PET-OMAD-S (machine-learned potential) predicts that orthorhombic Zn3STe2 in F222 has a volume of the unit cell (24 atoms) of 596.8 Å³.